DFT results

At the r²SCAN level, ScMgHf2N [P4/mmm, No. 123] shows a plasma frequency of 4.05 eV, a rms Fermi velocity of 4.95 ×10⁵ m/s, a resistivity times mean free path of 14.9 ×10⁻¹⁶ Ω m², a lowest plasma frequency of 3.97 eV, a highest plasma frequency of 4.20 eV and a resistivity times mean free path along best axis of 14.0 ×10⁻¹⁶ Ω m².
At the r2SCAN+rVV10 level, a NiGe (001) [Pnma]/Al2O3 (01-12) [R-3c] stack shows a shortest distance across of 1.92 Å and an interface dipole of 0.77 eV.
At the rVV10 level, Zr3Ti3Te4 [Amm2, No. 38] (+1% strain applied along the [100] axis) (remark: without LO-TO splitting) shows a top optical phonon of 235 cm-1.
At the r2SCAN+D4 level, KLaTe2 [R-3m, No. 166] shows an energy of formation of -1.75 eV/atom.